First-principles data

Task: estimate the r2SCAN+U result for KCrVF6 in Cmc2_1.
Answer: cell volume (Z = 4) 542.2 Å³

Q: What does r2SCAN meta-GGA give for Sr3MgPtO6 in R-3c?
A: The cell volume (hexagonal axes) is 893.6 Å³ and the number of formula units Z is 6.

Q: What does EAM (force field) give for NiFePdCo in P31m?
A: The cell volume (Z = 3) is 147.5 Å³.

Q: What does HSE06 hybrid DFT give for InGa4Sb5 in Imm2?
A: The cell volume (20 atoms) is 601.8 Å³.

Q: What does PET-OMAD-S+D3(BJ) (machine-learned potential) give for BaZnAsF in P4/nmm?
A: The cell volume (Z = 2) is 159.6 Å³.

Task: estimate the DFT (PBEsol) result for BaSiO3 in R-3m.
Answer: cell volume (hexagonal axes, 45 atoms) 525.4 Å³

Task: estimate the r2SCAN meta-GGA result for CaY2Ag2O5 in C2/m.
Answer: cell volume 1277 Å³ and number of formula units Z 8

Task: estimate the DFT (PBE) result for ScPtIn in P-62m.
Answer: cell volume (9 atoms) 178.5 Å³

Task: estimate the DFT (PBE) result for Bi4PO4Cl in C2/m.
Answer: cell volume 389.6 Å³, number of formula units Z 2 and volume per atom 19.48 Å³

Task: estimate the optB86b-vdW+U result for Ce3CoSn in Pm-3m.
Answer: cell volume (5 atoms) 131.7 Å³

Task: estimate the DFT-LDA result for rock-salt ZnO in Fm-3m.
Answer: cell volume 74.31 Å³ and number of atoms in the cell 8

Q: What does PET-OMAD-S (machine-learned potential) give for K5AuIBr3 in Cm?
A: The cell volume is 738.6 Å³ and the number of formula units Z is 2.

Task: estimate the HSE06 hybrid DFT result for Bi2PtO2S2 in Immm.
Answer: cell volume (Z = 2) 253.7 Å³

Task: estimate the r2SCAN+U result for Li4CoMn3O8 in C2/m.
Answer: cell volume 287.7 Å³ and number of atoms in the cell 32

Task: estimate the r2SCAN meta-GGA result for BiGaWO6 in P312.
Answer: cell volume (Z = 1) 114.8 Å³ and volume per atom 12.76 Å³

Task: estimate the r2SCAN+rVV10 result for La3O3TeI in P4/nmm.
Answer: cell volume 378.9 Å³, number of atoms in the cell 16 and volume per atom 23.68 Å³